Calculated properties

r2SCAN+rVV10 gives the InP(100) (F4̄3m)/CdGeAs₂(100) (I4̄2d) interface, coincidence cell 3 a d_min across the interface of 2.33 angstrom. HSE06 gives Tl2PbRh2O6 (C2/m) a calculated electronic band gap of 1.8 eV. AMSET (r2SCAN's bands fitted to HSE06's, without spin-orbit coupling) gives tetragonal O₆SiZn₄ (#122) (temperature: 300, bands: hse06, carriers: electrons, doping: 19) an n-type carrier mobility at 300 K computed with AMSET of 98 cm2/V·s, an electron mobility μe at 300 K along the second-highest-mobility axis (AMSET) of 101 cm2/V·s, a POP share of the total electron scattering rate at 300 K (pure crystal) of 81 %, an intrinsic electron–polar-phonon scattering rate at 300 K of 41.3 per ps, an electron drift mobility μ computed using AMSET at a carrier density of 10¹⁹ cm⁻³ and 300 K of 83 cm2/V·s and an electrical conductivity σ calculated with AMSET for 10¹⁹ cm⁻³ electron doping at 300 K of 133 S/cm. r2SCAN with HSE06 band edges predicts that a substitutional Er impurity at the Ag site in monoclinic silver carbonate (host decomposition products as atomic reservoirs) (remark: further charges may be stable) has a formation energy (charge +2, Fermi level at VBM) of 1.39 eV. r²SCAN predicts that orthorhombic AgPt₂Y₃ (#65) has a number of electrons in occupied 4d states per Y atom of 2.1, an occupied Y 4d band center relative to the Fermi level of -2.64 eV, a number of electrons in occupied 5d states per Pt atom of 9.0, an occupied Pt 5d band center relative to the Fermi level of -3.45 eV, a number of electrons in occupied 4d states per Ag atom of 9.7 and an occupied Ag 4d band center relative to the Fermi level of -5.45 eV. r2SCAN+rVV10 predicts that ZnGeAs₂(100) (I4̄2d) on a GaAs(100) (F4̄3m) substrate, coincidence cell 2 (remark: not checked against measurements) has a barrier height for holes going from ZnGeAs₂ to GaAs of 0.12 eV and a barrier height for electrons going from GaAs to ZnGeAs₂ of -0.21 eV. r2SCAN+rVV10 gives triclinic Ag₂Cl₈IrRb (#2) a ρλ along the worst axis of 213 ×10⁻¹⁶ Ω m² and a spin polarization of the current of -97 %. HSE06 predicts that BeZnGe2Sb4 (I-4) has a formation enthalpy of 0.0 eV per atom.